DFT results

## trigonal RuCu [#164]
r2SCAN results
cell volume: 1017 Å³
number of formula units Z: 40

## tetragonal InGaSbP [#129]
HISS results
cell volume (8 atoms): 180.8 Å³

## orthorhombic LaYSc2O6 [#31]
r2SCAN results
unit-cell volume (20 atoms): 256.2 Å³

## TlInB2O6 [R-3]
LDA results
volume of the conventional unit cell (hexagonal axes, Z = 3): 324.4 Å³
volume per atom: 10.81 Å³

## monoclinic CdSn2GeO4 [#8]
rev-vdW-DF2 results
conventional cell volume: 282.3 Å³
number of atoms in the cell: 16

## tetragonal CaNi4Sb2 [#140]
r²SCAN+rVV10 results
volume of the unit cell: 447.9 Å³
number of atoms in the cell: 28

## trigonal HfSnSe3Te [#156]
optB88-vdW results
unit cell volume: 169.2 Å³
number of atoms in the cell: 6

## hexagonal MnAuGa [#194]
PET-OMat-S (machine-learned potential) results
unit cell volume (Z = 2): 97.24 Å³
volume per atom: 16.21 Å³

## Ti4Pd [I4/mmm]
rMS-RPBEl results
volume of the unit cell (10 atoms): 166.5 Å³

## cubic K2Sn2O3 [#199]
r2SCAN results
unit cell volume: 584.4 Å³
number of atoms in the cell: 28
volume per atom: 20.87 Å³

## orthorhombic TiNbNi [#46]
r2SCAN results
conventional cell volume: 180.6 Å³
number of atoms in the cell: 12

## tetragonal NaLaMnO4 [#129]
PBE+U results
unit cell volume: 181.7 Å³
number of atoms in the cell: 14